| compound | space group | case | functional | remark | result |
|---|---|---|---|---|---|
| Ru3Ti5 | P4/mmm | - | HSE | - | theoretical band gap 0.0 eV |
| Mn3Si | Pm-3n | - | GGA-PBEsol | without LO-TO splitting | highest optical phonon frequency at Γ 404 cm-1 |
| ZnV0.5Fe1.5O4 | Fd-3m | random solid solution | HSE | - | theoretical band gap 1.9 eV |
| C10H18Al2N2O12 | C2 | - | r2SCAN+rVV10 | - | 2p orbital population per N atom (occupied states) 3.5; VBM-referenced center of mass of the occupied N 2p partial DOS -4.15 eV; 1s orbital population per H atom (occupied states) 0.6; VBM-referenced center of mass of the occupied H 1s partial DOS -5.23 eV; 3p orbital population per Al atom (occupied states) 0.8; VBM-referenced center of mass of the occupied Al 3p partial DOS -4.82 eV |
| CrF3·3H2O | R3m | - | r2SCAN+U+rVV10 | - | theoretical band gap 4.0 eV |
| BiFe12O19 | Cmcm | - | r2SCAN+U | - | magnetic moment per atom 0.6 μB per atom |
| NbPd5Al | P4/mmm | - | r²SCAN | - | N_4d(EF) of Nb in states/(eV·Nb atom) 1.00; N_4d(EF) of Pd in states/(eV·Pd atom) 0.081; N_3p(EF) of Al in states/(eV·Al atom) 0.11 |
| Cd8S6SeTe | R3m | -1% strain applied along the [0001] axis | Stillinger-Weber (force field) | - | wavenumber of the lowest-lying optical phonon at the Brillouin zone centre (negative if imaginary) 29.53 cm-1 |
| TiTaS3 | P21/m | - | r²SCAN | - | shear modulus 53.8 GPa; Young's modulus 134 GPa; Poisson coefficient 0.25; ρ 6.09 g/cm³; inverse volume compressibility 87.9 GPa; universal anisotropy index A^U 0.61 |
| AgGeF3 | Pnma | - | r²SCAN | - | E_f -1.9 eV per atom |
| MgNiO3 | R-3 | temp. 300 K | r2SCAN+U | - | lattice contribution to the thermal conductivity along a within one grain of size 100 nm 16 W m-1 K-1; lattice contribution to the thermal conductivity along b within one grain of size 100 nm 16 W m-1 K-1; c-axis lattice thermal conductivity of a single 100 nm grain 10 W m-1 K-1 |
| GaSe4Te4V4 | F-43m | - | r²SCAN | - | CBM effective mass 3.20 m₀ |